DFT results

BaMg2Mo3O12 in R-3c by r2SCAN+U -> net spin moment 0.00 μB per atom
PdLiO2 in C2/m by r²SCAN -> net spin moment 0.00 μB per atom